r2SCAN gives Eu(OH)F [C2/m] a DOS effective mass m$_{d}$* of the conduction band of 0.85 m₀, a conduction band effective density of states N$_{c}$ at 300 K of 2e+19 per cm³, an energy difference from the first conduction band to the next with the same spin of 1.74 eV, a separation between the spin-up and spin-down conduction band minima of 0.02 eV, a density of states effective mass of holes of 38 m₀ and an effective density of states for holes at T = 300 K of 6e+21 per cm³.